First-principles data

* NbTiS$_4$ (space group Cmmm): PBE unit-cell volume (Z = 2) 240.6 Å³
* TlAuCs$_2$I$_6$ (space group P4/mmm): LDA unit-cell volume (10 atoms) 395.1 Å³
* Ba8CaNi7F32 (space group P1): r2SCAN+U unit-cell volume (48 atoms) 718.6 Å³
* CoMnF$_4$ (space group Cmmm): PBEsol (remark: not the ground state) unit-cell volume (Z = 2) 146.7 Å³
* AlGaSe$_3$ (space group R3c): MS-PBEl unit-cell volume (hexagonal axes, 30 atoms) 636.6 Å³
* GaCaGeH (space group P3m1): PBE unit-cell volume (4 atoms) 71.60 Å³
* CaGe2 (space group I4/mmm): PET-OMat-S (machine-learned potential) unit-cell volume (6 atoms) 135.4 Å³
* NiVSb (space group P6$_3$/mmc): r2SCAN unit-cell volume 91.26 Å³, number of atoms in the cell 6, volume per atom 15.21 Å³
* Pd$_3$Co$_2$MnTi$_3$Zr$_3$ (space group Cmm2): PBEsol (remark: doubtful: it relaxed to a cell whose proportions differ from the given one's by over 8%) unit-cell volume (24 atoms) 364.2 Å³, volume per atom 15.18 Å³
* VTiC$_2$ (space group R$\bar{3}$m): PET-OMat-S (machine-learned potential) unit-cell volume (hexagonal axes, Z = 3) 114.7 Å³, volume per atom 9.558 Å³
* Sn$_6$AgCuAu$_6$ (space group R3): r2SCAN unit-cell volume (hexagonal axes) 959.1 Å³, number of formula units Z 3
* Zn$_2$CaCs$_2$SeS$_3$ (space group Cm): HSE06 unit-cell volume (18 atoms) 501.8 Å³
* W3MoS3Se5 (space group P3m1): r2SCAN+D3(BJ) unit-cell volume (12 atoms) 234.1 Å³
* InAlP2 (space group P-4m2): PET-OMat-S (machine-learned potential) unit-cell volume 93.71 Å³, number of atoms in the cell 4
* GaInAs$_2$ (space group Cmmm): PBEsol unit-cell volume 1283 Å³, number of formula units Z 12
* Hf$_3$Si (space group Pm$\bar{3}$n): r2SCAN unit-cell volume 155.0 Å³, number of atoms in the cell 8
* PbO$_2$ (space group C2/m): PBEsol unit-cell volume (18 atoms) 266.0 Å³
* Al$_2$Ca$_2$O$_5$ (space group Pmna): r2SCAN unit-cell volume (18 atoms) 203.9 Å³, volume per atom 11.33 Å³
* CoBaSe$_2$O$_8$ (space group C2/m): r2SCAN unit-cell volume (Z = 2) 358.6 Å³
* Sc$_2$S$_3$ (space group R$\bar{3}$): r2SCAN+rVV10 unit-cell volume (hexagonal axes, Z = 6) 644.3 Å³, volume per atom 21.48 Å³
* Y$_5$SiTe$_5$ (space group C2/m): MACE-MPA-0 (machine-learned potential) unit-cell volume (Z = 2) 689.6 Å³, volume per atom 31.35 Å³
* Ag$_4$NaBr$_5$ (space group C2/m): PBE unit-cell volume 506.9 Å³, number of atoms in the cell 20, volume per atom 25.34 Å³
* SnAgFrCl$_6$ (space group P312): HSE06 unit-cell volume 326.8 Å³, number of atoms in the cell 9
* CoPdSn2Te2 (space group Pca21): r2SCAN unit-cell volume 532.8 Å³, number of atoms in the cell 24, volume per atom 22.20 Å³